crystal & space group & method & result \\
\hline
Sr2Sb2O2Se3 & C2/m & r²SCAN & V$_{zz}$ at the Sr nucleus 3.67 ×10²¹ V/m²; EFG asymmetry parameter η at the Sr site 0.94; magnitude of C$_Q$(Sr) 27.1 MHz; highest NQR transition frequency for Sr 4.17 MHz; V$_{zz}$ at the Sb nucleus -22.3 ×10²¹ V/m²; EFG asymmetry parameter η at the Sb site 0.07 \\
ScPoAt & Pmmn & r2SCAN+rVV10 & V$_{zz}$ at the At nucleus -41.7 ×10²¹ V/m²; EFG asymmetry parameter η at the At site 0.01 \\
intermetallic Y$_4$Ni$_3$Al & Pmm2 & r²SCAN & V$_{zz}$ at the Al nucleus 2.41 ×10²¹ V/m²; EFG asymmetry parameter η at the Al site 0.26; magnitude of C$_Q$(Al) 8.55 MHz; highest NQR transition frequency for Al 2.53 MHz \\
NpAc$_2$N$_2$Te$_2$ & C2/m & r2SCAN+rVV10 & V$_{zz}$ at the Ac nucleus 21.1 ×10²¹ V/m²; EFG asymmetry parameter η at the Ac site 0.70; V$_{zz}$ at the N nucleus -0.82 ×10²¹ V/m²; EFG asymmetry parameter η at the N site 0.18; magnitude of C$_Q$(N) 0.406 MHz; highest NQR transition frequency for N 0.322 MHz \\